As2 Ge1 Sn1 Te4 Ti4 [I4̄2m, tetragonal] by r²SCAN+rVV10 → volume of the conventional unit cell 486.9 Å³, number of formula units Z 2
Fe1 Ir2 Mn3 [Amm2, orthorhombic] by DFT (r2SCAN) → unit-cell volume (Z = 2) 163.0 Å³, volume per atom 13.58 Å³
S3 Sc2 Y1 [P3̄m1, trigonal] by TM → volume of the conventional unit cell 111.6 Å³, number of formula units Z 1, volume per atom 18.60 Å³
CrB-type YGe [Cmcm] by DFT-PBEsol → unit cell volume 176.1 Å³, number of formula units Z 4
Hf1 O4 Sn1 [C2/m, monoclinic] by DFT-PBEsol → volume of the conventional unit cell 342.2 Å³, number of formula units Z 4
Cs2 Se3 Sn2 [P2₁3, cubic] by DFT (r2SCAN) → volume of the conventional unit cell (28 atoms) 1117 Å³
Ti6Fe5Co [Cmmm] by DFT (r2SCAN) → conventional cell volume 309.4 Å³, number of formula units Z 2
KAlO₂ (potassium aluminate) [P4₁2₁2, tetragonal] by DFT-PBEsol → volume of the unit cell (Z = 4) 233.8 Å³, volume per atom 14.61 Å³